DFT results

Task: estimate the r2SCAN meta-GGA result for SrNiPtGa2 (P4/nmm).
Answer: N(E_F) 0.50 per eV per atom

Q: What does r2SCAN meta-GGA give for La2MgCu2 (P4/mbm)?
A: The N(E_F) is 0.92 per eV per atom.

Task: estimate the r²SCAN+rVV10 result for SrBi (P63/mmc).
Answer: N(E_F) 0.28 per eV per atom

Q: What does r2SCAN meta-GGA give for Y2NiRh4As3 (P-4m2)?
A: The N(E_F) is 0.50 per eV per atom.

Q: What does r2SCAN meta-GGA give for EuNi9Ge4 (I4/mcm)?
A: The N(E_F) is 0.83 per eV per atom.

Task: estimate the r2SCAN meta-GGA result for MnNiCu14 (Amm2).
Answer: N(E_F) 0.30 per eV per atom

Q: What does r2SCAN meta-GGA give for CrFe3 (Immm)?
A: The N(E_F) is 0.73 per eV per atom.

Q: What does r2SCAN meta-GGA give for YCu2Zn10 (Fmmm)?
A: The N(E_F) is 0.31 per eV per atom.

Task: estimate the r2SCAN meta-GGA result for Cu4AgAu5 (P4/mmm).
Answer: N(E_F) 0.28 per eV per atom

Q: What does r2SCAN meta-GGA give for BaRhZn3 (Pm-3m)?
A: The N(E_F) is 0.51 per eV per atom.

Q: What does r2SCAN meta-GGA give for Mg3Sb (I4/mmm)?
A: The N(E_F) is 0.30 per eV per atom.

Q: What does r2SCAN meta-GGA give for Ag3OF (C2/m)?
A: The N(E_F) is 0.069 per eV per atom.

Q: What does r2SCAN meta-GGA give for La3MgIn2 (P4/mmm)?
A: The N(E_F) is 0.74 per eV per atom.

Task: estimate the r2SCAN meta-GGA result for CaAu9Al2 (I41/amd).
Answer: N(E_F) 0.32 per eV per atom

Task: estimate the r2SCAN meta-GGA result for NiPd2Pt (P4/mmm).
Answer: N(E_F) 1.32 per eV per atom

Q: What does r2SCAN meta-GGA give for CsCmO3 (Pm-3m)?
A: The N(E_F) is 0.76 per eV per atom.

Task: estimate the r2SCAN meta-GGA result for Ti2TcGa (P4/mmm).
Answer: N(E_F) 0.33 per eV per atom

Task: estimate the r2SCAN meta-GGA result for V2FeCo9 (P4/mmm).
Answer: N(E_F) 0.82 per eV per atom

Task: estimate the r2SCAN meta-GGA result for La3TiAl8 (R3m).
Answer: N(E_F) 0.49 per eV per atom

Task: estimate the r2SCAN meta-GGA result for Y2CuAuGe2 (P3m1).
Answer: N(E_F) 0.14 per eV per atom

Q: What does r2SCAN meta-GGA give for La4Ge2Bi (I-42d)?
A: The N(E_F) is 0.66 per eV per atom.

Q: What does r2SCAN meta-GGA give for Y5GaS5 (C2/m)?
A: The N(E_F) is 0.13 per eV per atom.

Q: What does r2SCAN meta-GGA give for FeRhSe4 (P21/c)?
A: The N(E_F) is 0.25 per eV per atom.

Q: What does r2SCAN meta-GGA give for YZr2Ga6 (P6/mmm)?
A: The N(E_F) is 0.29 per eV per atom.

Task: estimate the r2SCAN meta-GGA result for CeFeSi-type TbTiGe.
Answer: N(E_F) 0.38 per eV per atom

Q: What does r2SCAN meta-GGA give for Y4PdPt2 (R-3m)?
A: The N(E_F) is 0.74 per eV per atom.

Task: estimate the r2SCAN meta-GGA result for Ti3Ru2Rh (P4/mmm).
Answer: N(E_F) 0.52 per eV per atom

Q: What does r2SCAN meta-GGA give for ZrCuAg (P-6m2)?
A: The N(E_F) is 0.63 per eV per atom.

Q: What does r2SCAN meta-GGA give for Sc4CoNi2Zn (R-3m)?
A: The N(E_F) is 0.55 per eV per atom.

Q: What does r2SCAN meta-GGA give for Y4CoGe8 (Pmm2)?
A: The N(E_F) is 0.37 per eV per atom.

Q: What does r2SCAN meta-GGA give for Ca2Rh5AlB2 (P4/mbm)?
A: The N(E_F) is 0.29 per eV per atom.

Task: estimate the r2SCAN meta-GGA result for YbZnIn (P63/mmc).
Answer: N(E_F) 0.68 per eV per atom